palladium(001)–ZrO2-terminated barium zirconate (001) (cubic perovskite structure) interface | r2SCAN+rVV10 (remark: this method failed a lab check: a work of adhesion's change between two substrates) | work of separation (WoS) 1.45 J/m^2 | W_adh (upper limit 2 × metal surface energy) 1.45 J/m^2 | equilibrium contact angle 108 degrees
P-4m2 InGaAs2(001) [zincblende (100)] on I-42d ZnSnAs2(100), fit 3 | r2SCAN+rVV10 | work of separation (WoS) 1.91 J/m^2 | d_min across the interface 2.43 Å | dipole at the interface 0.13 eV
Ba₃Al₂SnSi (space group Imm2) | r²SCAN (remark: metallic, and in good metals electrons carry most of the heat) | bulk/shear modulus ratio 1.56 | longitudinal wave velocity 3.90 km/s | shear-wave speed cs 2.29 km/s | mean acoustic wave velocity 2.54 km/s | ΘD 234 K | amorphous limit of the lattice thermal conductivity 0.45 W/m-K
MnCr2Co3 (space group C2/m) | HSE06 | calculated band gap Eg 0.00 eV
Pt5Ni3 (space group R-3m) | GGA-PBEsol (remark: doubtful) | D(E) averaged from about 0.2 eV below to about 0.2 eV above EF 1.476 states/eV per atom
SrCu2As2 (space group C2/m) | r²SCAN | ρ(300 K) for 8 nm × 8 nm wire (r2SCAN, SOC-corrected where applicable) 59.1 μΩ cm | Drude relaxation time at 300 K (r2SCAN, with any spin-orbit correction) 10.5 fs | ρph(77 K) from Ziman's formula (r2SCAN, with any SOC correction) 7.46 μΩ cm | plasma frequency ωp (r²SCAN, with any spin-orbit correction) 3.50 eV | d ln ρe-ph/dT at T = 300 K (r2SCAN, SOC-corrected where applicable) 0.348 % per K | resistivity anisotropy ρ_max/ρ_min (r2SCAN, with any spin-orbit correction) 2.95
ZnGePAs (space group Cc) | MACE-MPA-0 (machine-learned potential) | formation enthalpy -0.20 eV/atom
Sc2O3 (space group Pna21) | r²SCAN | E_hull 95 meV/atom | cohesive energy Ec 7.08 eV/atom | crystal density 3.72 g/cc; vs observed: Sc2O3 (Ia-3): cohesive energy = 7.07 eV per atom (heats of formation); Sc2O3 (body-centred cubic, Ia-3): density = 3.864 g/cm³
La₂Lu₄CuAg (space group I4mm) | HSE06 | D(E) averaged from about 0.4 eV below to about 0.4 eV above EF 1.053 states/eV per atom | shear modulus (VRH average) 21.60 GPa | Hill-averaged Young's modulus 55.92 GPa | maximum zone-centre phonon frequency ω_max of the modelled cell 117.1 cm-1 | Voigt-Reuss-Hill Poisson ratio ν_VRH 0.294 | aggregate compressional wave velocity VP 2.982 km/s
ScNi₄Au (space group F4̄3m) | r²SCAN | mean Bader charge on scandium atoms 1.64 e | mean Bader charge on nickel atoms -0.23 e | mean Bader charge on gold atoms -0.73 e
Re₄Si₇ (space group Cm) | r²SCAN | length of lattice vector a 23.149 Å | cell length b 3.141 Å | unit-cell edge length c 8.287 Å | ∠(a, c) 92.82 degrees
BaPd5Au7 (space group Imm2) | r²SCAN | barium 5d density of states at the Fermi energy per eV per barium atom 0.19 | palladium 4d density of states at the Fermi energy per eV per palladium atom 0.56 | gold 5d density of states at the Fermi energy per eV per gold atom 0.10
ordered ZnSnSb₁.₅P₀.₅ (space group C2) | r2SCAN+rVV10 | phonon free energy Fph(50 K) 27 meV/atom | phonon free energy Fph(100 K) 21 meV/atom | phonon free energy Fph(298 K) -37 meV/atom | phonon free energy Fph(600 K) -186 meV/atom | phonon free energy Fph(1000 K) -444 meV/atom
ordered SrSn₂Te₀.₅S₂.₅ (space group C2) | SOGGA (remark: doubtful: the cells may differ in a second way, such as a distortion that only some of them made, so their differences needn't come from the stated change) | orientationally averaged electronic relative permittivity εr,∞ 12.51
ZrRhAl (space group Pnma) | r²SCAN | volume 17.2 Å³/atom
PtTe5 (space group P2/m) | SevenNet-l3i5 (machine-learned potential) | formation enthalpy -0.19 eV/atom
YCuAuGe₂ (space group I4̄m2) | r²SCAN | formation enthalpy -0.52 eV/atom
Ba₂CuTeS₅ (space group Cmc2₁) | r2SCAN+rVV10 | E_hull 75 meV/atom | cohesive energy Ec 4.09 eV/atom | crystal density 4.59 g/cc | ΔHf (incl. SOC) -1.144 eV/atom
Hf6CO (space group C2/m) | r²SCAN | elastic stiffness C46 -33.6 GPa
CaPbF₆ (space group R3̄) | HSE06 (remark: doubtful: it includes the strain energy of another functional's geometry) | formation enthalpy -2.64 eV/atom
Na8CaPd (space group Cmcm) | revTPSS | volume 34.4 Å³/atom
cubic aluminum(100)/orthorhombic zinc silicon nitride (010) | r2SCAN+rVV10 (remark: this method failed a lab check: work of separation) | work of interfacial separation 1.85 J/m^2
NiAs-type ScTe (space group P6₃/mmc) | LDA | D(E) averaged from about 0.4 eV below to about 0.4 eV above EF 0.842 states/eV per atom
FePt (space group Pmma) | r2SCAN+SOC | MCA constant 3.46 MJ/m³ | magnetic anisotropy ΔE 0.60 meV per magnetic atom | magnetic anisotropy field HK 5.8 T | magnetic hardness parameter κ 1.38 | upper limit of the energy product 453 kJ/m³ | spin-only saturation magnetization μ₀M_s 1.51 T; vs observed: FePt (L1_0, P4/mmm): saturation magnetisation = 1.433 T; FePt (face-centered tetragonal, P4/mmm): magnetic anisotropy constant = 7 MJ/m³